Calculated properties

Ga5FeHf (space group P4/mmm, #123)
functional: PET-OMat-S (machine-learned potential)
volume of the unit cell: 113.5 Å³
number of atoms in the cell: 7
volume per atom: 16.22 Å³

Ru8YLa3P8 (space group P4/mmm, #123)
functional: DFT-r2SCAN
unit cell volume (20 atoms): 344.8 Å³

GeSi3O8 (space group P3, #143)
functional: MACE-MPA-0 (machine-learned potential)
unit-cell volume: 201.0 Å³
number of formula units Z: 1

Th2CH2 (space group P-3m1, #164)
functional: DFT-r2SCAN
conventional cell volume (Z = 1): 79.55 Å³

AlIn6Sb7 (space group R3, #146)
functional: DFT-r2SCAN
unit-cell volume (hexagonal axes, Z = 3): 1439 Å³

GaNiRu2 (space group P4/mmm, #123)
functional: DFT-PBEsol
cell volume V (4 atoms): 50.53 Å³

Au4Pd3Y (space group I4/mmm, #139)
functional: MACE-MPA-0 (machine-learned potential)
unit cell volume (Z = 2): 285.7 Å³
volume per atom: 17.85 Å³

Al2GeSiO7 (space group Cm, #8)
functional: DFT-PBEsol
unit-cell volume (22 atoms): 230.9 Å³
volume per atom: 10.49 Å³

PbSi5N8 (space group F-43m, #216)
functional: GFN1-xTB (tight binding)
volume of the unit cell: 555.3 Å³
number of formula units Z: 4

alpha-tin monosulfide (space group Pnma, #62)
functional: rVV10
unit cell volume: 207.1 Å³
number of formula units Z: 4

VInO2F4 (space group P-1, #2)
functional: r2SCAN+rVV10
unit-cell volume: 201.3 Å³
number of formula units Z: 2
volume per atom: 12.58 Å³

Nb2RuNiSi2 (space group R-3m)
functional: MACE-MPA-0 (machine-learned potential)
unit cell volume (hexagonal axes): 287.4 Å³
number of atoms in the cell: 18
volume per atom: 15.97 Å³

Ta11ZrHfBi3O36 (space group P1, #1)
functional: r2SCANh
cell volume V (52 atoms): 654.7 Å³

AlInPSb (space group R3m, #160)
functional: PET-OMat-S (machine-learned potential)
unit cell volume (hexagonal axes, 24 atoms): 669.8 Å³

Al2NiAu2Zr3Mg (space group Amm2, #38)
functional: r2SCAN+SOC
unit cell volume (18 atoms): 324.5 Å³

ZnIr5Ta4 (space group P4/mmm, #123)
functional: DFT-r2SCAN
unit cell volume: 154.2 Å³
number of formula units Z: 1